{"compound": "SrMoO4", "space_group": "P21/c", "method": "r²SCAN", "second-order elastic constant C11 [GPa]": 106, "second-order elastic constant C12 [GPa]": 19.1, "second-order elastic constant C13 [GPa]": 27.7, "second-order elastic constant C22 [GPa]": 112, "second-order elastic constant C23 [GPa]": 38.6, "second-order elastic constant C33 [GPa]": 106}
{"compound": "I-42d CdSnAs2(100) on I-42d MgGeAs2(001)", "method": "r2SCAN+rVV10", "minimum film–substrate interatomic distance [Å]": 2.38}
{"compound": "orthorhombic NaCa2VF8", "space_group": "Cmmm", "method": "r2SCAN+U", "mean atomic volume [Å³ per atom]": 14.4}
{"compound": "orthorhombic VCoRuPt", "space_group": "Pmmm", "method": "r²SCAN", "formation energy per atom [eV per atom]": -0.31}
{"compound": "Co3Ir", "space_group": "I4/mmm", "method": "r²SCAN", "spontaneous magnetization [T]": 1.65, "DOS spin polarization at EF [%]": -68}
{"compound": "orthorhombic ZrMnGe", "space_group": "Pnma", "method": "r²SCAN", "computed VBM–CBM gap [eV]": 0.00}
{"compound": "monoclinic AgAu2Al", "space_group": "Cm", "method": "PET-OMAD-S (machine-learned potential)", "remark": "without LO-TO splitting", "highest phonon wavenumber at q = 0 (without LO–TO splitting) [cm⁻¹]": 213}
{"compound": "hexagonal Sr2Pd3Ag", "space_group": "P63/mmc", "method": "r²SCAN", "g(EF) [per eV per atom]": 0.36}
{"compound": "tetragonal Th3IrO4H4", "space_group": "P4/mmm", "method": "r2SCAN+rVV10", "remark": "the magnetic order is undecided", "magnetization M [Bohr magnetons per atom]": 0.04}
{"compound": "orthorhombic SrCdGe", "space_group": "Pnma", "method": "r2SCAN + spin-orbit coupling", "remark": "The undoped crystal's own electrons and holes change the coefficient by 10 μV/K or more up to 10²⁰ per cm³ at 300 K, up to 10²⁰ at 600 K and up to 10²¹ at 900 K, and the second set's often at heavier doping and lower temperature too. Those values, of which some even have their sign reversed, hang on the overlap, and on giving electrons and holes the same relaxation time. r2SCAN can close a real gap. HSE06 gives these bands no gap", "Seebeck coefficient Sc of the undoped material at 300 K [μV/K]": -32, "Seebeck coefficient Sc of the undoped material at 600 K [μV/K]": -39, "Seebeck coefficient Sc of the undoped material at 900 K [μV/K]": -45}
{"compound": "orthorhombic Ca3Pt4As4", "space_group": "Pmmm", "method": "r²SCAN", "wavelength of the dip in reflectivity [nm]": 420, "reflectance at the dip minimum [%]": 35}
{"compound": "orthorhombic CeCoB4", "space_group": "Pbam", "method": "HSE", "computed VBM–CBM gap [eV]": 0.00}
{"compound": "tetragonal HfNb2Pd5Pt4", "space_group": "I4/mmm", "method": "r²SCAN", "density of states at the Fermi energy including spin-orbit interaction [per eV per atom]": 0.40}
{"compound": "SrSiN2", "space_group": "P21/c", "system": "Fe on Sr's site, in the growth that favours it most", "method": "r2SCAN with HSE06 band edges", "formation energy E_f of the defect with charge +3 for a Fermi level at the top of the valence band [eV]": 3.24, "formation energy E_f of the defect with charge +1 for a Fermi level at the top of the valence band [eV]": 2.29, "formation energy E_f of the defect with charge 0 for a Fermi level at the top of the valence band [eV]": 2.77, "formation energy E_f of the defect with charge -1 for a Fermi level at the top of the valence band [eV]": 5.16, "formation energy E_f of the defect with charge -2 for a Fermi level at the top of the valence band [eV]": 9.26, "formation energy E_f of the defect with charge -3 for a Fermi level at the top of the valence band [eV]": 12.56}
{"compound": "Y2NiIn2Sn4", "space_group": "Cmmm", "method": "r²SCAN", "ε2 at 0.5 eV excluding the intraband (Drude) term": 66, "ε2 at 0.75 eV excluding the intraband (Drude) term": 43, "ε2 at 1 eV excluding the intraband (Drude) term": 30, "ε2 at 1.25 eV excluding the intraband (Drude) term": 30, "ε2 at 1.5 eV excluding the intraband (Drude) term": 23, "ε2 at 2 eV excluding the intraband (Drude) term": 20}
{"compound": "orthorhombic perovskite silver niobate", "space_group": "Pbcm", "method": "DFT-LDA", "formation energy per atom [eV per atom]": -2.10}
{"compound": "Sr2Ag4GaSn3", "space_group": "P-4m2", "method": "r²SCAN", "remark": "metallic, and in good metals electrons carry most of the heat", "B/G": 3.27, "compressional wave velocity [km s⁻¹]": 3.42, "S-wave velocity VS [km s⁻¹]": 1.59, "average speed of sound [km s⁻¹]": 1.80, "T_Debye [K]": 184, "glass limit of κ_lat [W/(m·K)]": 0.44}
{"compound": "monoclinic Y3Fe2Si4", "space_group": "C2/m", "method": "r²SCAN", "electron occupation of the 4d subshell per yttrium atom": 2.2, "Y 4d-band center vs. EF (occupied states) [eV]": -2.61, "electron occupation of the 3d subshell per iron atom": 6.9, "Fe 3d-band center vs. EF (occupied states) [eV]": -2.32, "electron occupation of the 3p subshell per silicon atom": 3.0, "Si 3p-band center vs. EF (occupied states) [eV]": -3.08}
{"compound": "orthorhombic BaNiAs2", "space_group": "Fmm2", "method": "r²SCAN", "color coordinate L*": 68, "CIE 1976 a* coordinate": 4, "b* coordinate in CIELAB colour space": 1, "C* (CIELAB color)": 4}
{"compound": "monoclinic Ba2Bi2O5", "space_group": "P21/m", "method": "r2SCAN+U", "magnetization M [Bohr magnetons per atom]": 0.00}
{"compound": "cubic lutetium pyrosilicate", "space_group": "Fd-3m", "system": "Cu_i", "method": "r2SCAN, against HSE06's band edges", "donor transition level below the conduction band minimum [eV]": 1.25, "acceptor ionization energy ΔEA from the valence band edge [eV]": 5.76, "trap depth of the deepest defect level, relative to the nearest band edge [eV]": 1.68}
{"compound": "orthorhombic MoCo5", "space_group": "Cmmm", "method": "DFT-LDA", "magnetization M [Bohr magnetons per atom]": 0.70}
{"compound": "P6/mmm LaGa2 (0001)/R-3c Cr2O3 (0001)", "method": "r2SCAN+rVV10", "shortest distance across the interface [Å]": 2.40, "interface dipole potential step ΔV [eV]": 1.00}
{"compound": "monoclinic In4P6N12S", "space_group": "Cm", "system": "valence-band holes", "method": "r2SCAN + spin-orbit coupling", "remark": "The undoped crystal's own electrons and holes change the coefficient by 10 μV/K or more up to 10¹⁹ per cm³ at 900 K, and the second set's often at heavier doping and lower temperature too. Those values hang on the gap, and on giving electrons and holes the same relaxation time. r2SCAN usually makes a gap too narrow. HSE06 gives these bands a gap of 1.52 eV", "Seebeck coefficient α for a doping density of 1e+18/cm³ at 300 K [μV/K]": 625, "Seebeck coefficient α for a doping density of 1e+19/cm³ at 300 K [μV/K]": 427, "Seebeck coefficient α for a doping density of 1e+20/cm³ at 300 K [μV/K]": 236, "Seebeck coefficient α for a doping density of 1e+21/cm³ at 300 K [μV/K]": 78}